Calculated properties

ScCuSn [R3m]
functional: DFT (r2SCAN)
density: 6.48 g/cm³
energy above competing phases: 21 meV/atom
cohesive energy: 4.31 eV/atom
states at Fermi level: 0.16 per eV per atom

NbRu3Al2 [P-3m1]
functional: DFT (PBEsol)
resistivity at 300 K: 17 μΩ cm